Q: What does DFT (PBEsol) give for rhombohedral AuBa2As (R3m)?
A: The volume of the unit cell (hexagonal axes) is 435.3 Å³, the number of formula units Z is 3 and the volume per atom is 36.28 Å³.

Task: estimate the MACE-MPA-0 (machine-learned potential) result for tetragonal MoLa2SbSe2 (P-4m2).
Answer: cell volume (6 atoms) 160.1 Å³

Task: estimate the SevenNet-0 (machine-learned potential) result for orthorhombic ThCa2TeS3 (Amm2).
Answer: unit cell volume (14 atoms) 408.0 Å³ and volume per atom 29.14 Å³

Task: estimate the DFT (PBE) result for tetragonal MnCa2AsCl3 (P4/mmm).
Answer: volume of the unit cell (7 atoms) 179.7 Å³

Q: What does hybrid DFT (HSE06) give for LuCuSe2 (R-3m)?
A: The unit cell volume (hexagonal axes) is 336.5 Å³, the number of formula units Z is 3 and the volume per atom is 28.04 Å³.

Task: estimate the rigid-ion Morse (force field) result for Zn2SiO4 (Cmmm).
Answer: volume of the conventional unit cell 140.3 Å³ and number of formula units Z 2

Q: What does DFT (PBE) give for rhombohedral Al8FeCa3Ba2 (R3m)?
A: The unit cell volume (hexagonal axes, 42 atoms) is 1015 Å³.

Task: estimate the DFT (LDA) result for CsLaSeTe (Pmm2).
Answer: cell volume (4 atoms) 197.0 Å³

Q: What does r²SCAN+rVV10 give for triclinic BiCdSb (P-1)?
A: The cell volume is 177.6 Å³, the number of formula units Z is 2 and the volume per atom is 29.60 Å³.

Q: What does PBE+D3(BJ) give for GaAlAsSb (Pmm2)?
A: The unit cell volume is 104.1 Å³ and the number of atoms in the cell is 4.

Q: What does Tersoff (force field) give for trigonal ordered Si0.0625Ge0.9375 (P3m1)?
A: The unit-cell volume (16 atoms) is 359.2 Å³.

Q: What does DFT (PBEsol) give for B2 AlCo (Pm-3m)?
A: The unit cell volume (Z = 1) is 22.48 Å³.

Task: estimate the hybrid DFT (HSE06) result for monoclinic HgAg2GeSSe3 (Cm).
Answer: unit-cell volume 413.5 Å³, number of atoms in the cell 16 and volume per atom 25.84 Å³

Task: estimate the r²SCAN+rVV10 result for KCuZrTeS2 (Cmcm).
Answer: volume of the conventional unit cell (Z = 4) 602.2 Å³ and volume per atom 25.09 Å³

Task: estimate the DFT (r2SCAN) result for cubic ZnPbRb2F6 (Fm-3m).
Answer: unit cell volume 696.4 Å³ and number of atoms in the cell 40

Task: estimate the DFT (PBEsol) result for KAgIn2S4 (I-42m).
Answer: unit cell volume (Z = 2) 427.4 Å³ and volume per atom 26.71 Å³